Computed values

We ran r2SCAN with HSE06 band edges on a Mg-on-K antisite defect in perovskite KMgF3 [Pm-3m, No. 221] (optimal growth conditions for forming the defect) and found that its formation energy with Fermi level at valence band top (charge +1) is -4.86 eV, its formation energy with Fermi level at valence band top (charge 0) is 2.67 eV and its formation energy with Fermi level at valence band top (charge -1) is 11.03 eV.
We ran r²SCAN on Ce3Tl [Pm-3m, No. 221] and found that its states at the Fermi level is 1.91 per eV per atom.
When La2HfCo9 [R-3m, No. 166] is calculated with r²SCAN, the net magnetic moment is 0.96 μB/atom.
We ran r²SCAN on HgCdTe2 [R3m, No. 160] and found that its lattice thermal conductivity in its best direction at 300 K by the Boltzmann equation in r2SCAN is 1.43 W/(m K), its mean lattice thermal conductivity with one isotope of each element at 300 K by the Boltzmann equation in r2SCAN is 1.37 W/(m K), its share of the heat-carrying phonons' scattering that is by four-phonon collisions at 300 K by the Boltzmann equation in r2SCAN is 42.0 %, its free path beyond which half of the heat is carried at 300 K by the Boltzmann equation in r2SCAN is 37.7 nm, its lattice thermal conductivity along a at 300 K by the Boltzmann equation in r2SCAN is 1.43 W/(m K) and its lattice thermal conductivity along b at 300 K by the Boltzmann equation in r2SCAN is 1.43 W/(m K).
We ran GGA-PBEsol on YZrFeAl3 [R3m, No. 160] and found that its transverse speed of sound in a polycrystal is 3.581 km/s and its elastic Debye temperature is 455.6 K.
We ran r2SCAN+rVV10 on a film of NbAs(101) on CuS(0001) and found that its work of separation is 2.23 J/m², its shortest distance across is 2.35 Å and its contact potential is 0.76 eV.
We ran GGA-PBEsol on TiSiC2 [Cm, No. 8] and found that its bulk modulus is 191 GPa.
We ran r²SCAN on Hf2Ti4In2C [Immm] and found that its mean Bader charge (Hf) is 0.73 e, its mean Bader charge (Ti) is 0.95 e, its mean Bader charge (In) is -1.46 e and its mean Bader charge (C) is -2.34 e.
When Ag2CuTaTe4 [P-42m, No. 111] is calculated with r2SCAN+SOC, the undoped Seebeck coefficient (a, 600 K) is 560 μV/K, the undoped Seebeck coefficient (a, 900 K) is 406 μV/K, the undoped Seebeck coefficient (c, 600 K) is -42 μV/K and the undoped Seebeck coefficient (c, 900 K) is 67 μV/K.
When Sm3Ru2Ge4 [C2/m, No. 12] is calculated with r²SCAN, the phonon energy below which half of the resistivity at 77 K lies is 12 meV.
When TiMnCoGa [Pmmm, No. 47] is calculated with r²SCAN, the volume is 13.1 Å³/atom.
We ran r²SCAN on Zr4PtC2 [Cmcm, No. 63] and found that its elastic constant (C11) is 325 GPa, its elastic constant (C12) is 130 GPa, its elastic constant (C13) is 103 GPa, its elastic constant (C22) is 299 GPa, its elastic constant (C23) is 119 GPa and its elastic constant (C33) is 290 GPa.